First-principles data

Task: estimate the r2SCAN meta-GGA result for LuAl3C3 [P63/mmc].
Answer: in-plane (ab) hole effective mass 1.0 m_0 and hole effective mass along the c axis 0.16 m_0

Task: estimate the r2SCAN with HSE06 band edges result for Mg-site Li in 6H-perovskite MgBa$_3$Sb$_2$O$_9$ (in the growth that favours it most) (remark: further charges may be stable).
Answer: defect formation energy at mid-gap -0.02 eV

Q: What does r2SCAN+rVV10 give for Ag$_5$CsCl$_8$ [P$\bar{1}$]?
A: The computed band gap is 0.08 eV.

Q: What does DFT-LDA give for LiYAuAl [F-43m]?
A: The formation energy is -0.71 eV atom⁻¹.

Task: estimate the DFT (PBEsol) result for a neutral In-on-Ti antisite in TiMnInS$_3$ [Cmcm] (36-atom cell) (remark: not the ground state).
Answer: average outward displacement of the defect's nearest neighbors 0.108 angstrom and largest displacement magnitude among host-lattice atoms 0.140 angstrom

Q: What does r2SCAN meta-GGA give for VCo6Ga [P4/mmm] (remark: metallic, and in good metals electrons carry most of the heat)?
A: The ratio of bulk to shear moduli (K/G) is 1.73, the longitudinal sound velocity is 5.43 km/s, the transverse acoustic velocity is 3.10 km/s, the average sound velocity is 3.45 km/s, the Θ$_D$ is 457 K and the minimum lattice thermal conductivity is 1.3 W/m·K.

Task: estimate the r2SCAN meta-GGA result for Mg6RuO8 [Fm-3m].
Answer: average Bader volume of Mg 4.6 Å³, average Bader volume of Ru 10.3 Å³ and average Bader volume of O 14.1 Å³

Task: estimate the r2SCAN meta-GGA result for Au$_3$Rh$_2$Y$_3$(10$\bar{1}$0) [P$\bar{6}$2m] (12.3 Å film).
Answer: E$_{surf}$ 1.53 J/m²

Task: estimate the SCAN0 result for TaNa$_3$Se$_4$ [I$\bar{4}$2m] (on the lattice of Na3TaS4).
Answer: computed minimum direct energy gap 4.450 eV

Q: What does r2SCAN+U+rVV10 give for VTl$_2$Br$_4$F$_2$ [I4/mmm]?
A: The T$_N$ is 1.8 K, the magnetic transition temperature (MFA) is 2.6 K, the Weiss constant θ is -5.0 K, the magnon band width is 2.0 meV, the maximum spin wave speed c$_{max}$ is 1.3 km/s and the lowest magnon velocity is 0.68 km/s.

Task: estimate the r2SCAN meta-GGA result for Zn$_2$CaO$_3$ [Cmc2$_1$].
Answer: formation energy -2.12 eV atom⁻¹

Task: estimate the r2SCAN meta-GGA result for tantalum pentoxide (Ta$_2$O$_5$) [Cm] (at 300 K).
Answer: frequency ω at which the normalized cumulative κ$_L$ of 100 nm grains reaches 50% 66 cm-1 and frequency ω at which the normalized cumulative κ$_L$ of 100 nm grains reaches 90% 339 cm-1

Task: estimate the r2SCAN+rVV10 result for SnCs$_2$I$_3$Cl [Immm].
Answer: b-axis hole mass m$_h$,b 0.074 m_0 and a-axis hole effective mass 0.18 m_0

Q: What does r2SCAN meta-GGA give for NaLaMgWO6 [C2/m]?
A: The K$_0$ is 137 GPa.

Q: What does r2SCAN+rVV10 give for PtTa$_2$Se$_2$ [I4/mmm]?
A: The cell volume per atom is 18.8 Å³/atom.

Q: What does r2SCAN meta-GGA give for ZnLaCa$_2$ [P4mm]?
A: The N_3d(E$_F$) of Ca in states/(eV·Ca atom) is 0.39, the N_5d(E$_F$) of La in states/(eV·La atom) is 0.90, the N_4f(E$_F$) of La in states/(eV·La atom) is 0.085 and the N_3d(E$_F$) of Zn in states/(eV·Zn atom) is 0.008.

Task: estimate the r2SCAN+U result for magnesium chromite (MgCr$_2$O$_4$) [Fd$\bar{3}$m].
Answer: average frequency weighted by the Mg partial VDOS 352 cm-1, average frequency weighted by the Cr partial VDOS 323 cm-1 and average frequency weighted by the O partial VDOS 490 cm-1

Task: estimate the DFT (PBEsol) result for dipotassium ditelluride (KTe) [Pbam].
Answer: bulk modulus B$_0$ 18 GPa

Q: What does r2SCAN meta-GGA give for MgCr5Se8 [F-43m] (at 600 K)?
A: The cubic anharmonic force as a percentage of the harmonic force at classical thermal displacements is 27, the percentage of the inverse lifetime of heat-carrying phonons due to four-phonon collisions is 11 and the wave-like tunneling share of κ$_L$ in percent is 12.

Task: estimate the r2SCAN meta-GGA result for Li$_3$ScB$_2$O$_6$ [P2$_1$/c] (at 300 K).
Answer: single-grain lattice thermal conductivity κ$_l$ (a axis, 100 nm grain) 4.6 W/m·K, intragranular κ$_{lat}$ along the b axis (grain size 100 nm) 3.7 W/m·K and lattice thermal conductivity along the c axis within a single 100 nm grain 3.9 W/m·K

Q: What does vdW-DF3-opt1 give for Ge-site Sb in beta-molybdenum digermanide [I4/mmm] (1 in 18)?
A: The density of states N(E) averaged over approximately E$_F$ ± 0.4 eV is 0.276 states/eV per atom.

Task: estimate the MS2 result for silver gallium oxide (AgGaO$_2$) [P3m1].
Answer: computed minimum direct energy gap 1.473 eV
Experiment gives AgGaO2 (β, Pna21) a band gap of 2.1 eV.

Q: What does r2SCAN meta-GGA give for Cu$_2$CoLa$_8$ [C2/m]?
A: The La–Co nearest-neighbor distance is 2.66 angstrom and the La–Cu nearest-neighbor distance is 2.92 angstrom.

Q: What does r2SCAN meta-GGA give for the (100) surface of MgBe2Te3 [Cmc21]?
A: The valence band maximum below the vacuum level is 5.95 eV.